{"compound": "orthorhombic Mn2UNpO8", "space_group": "Cmmm", "method": "r2SCAN+U", "magnetisation [T]": 0.82}
{"compound": "ScRuPdSn", "space_group": "F-43m", "method": "r2SCAN meta-GGA", "magnetisation [T]": 0.027, "spin polarisation at Fermi level [%]": -6}